Computed values

Calculations on MnFePt3Ni3 in P-4m2 with PBE yield a unit cell volume of 106.1 Å³ and a number of atoms in the cell of 8.
Calculations on Zn4SSe2Te in C222 with PET-OMat-S (machine-learned potential) yield a unit cell volume of 1156 Å³ and a number of formula units Z of 6.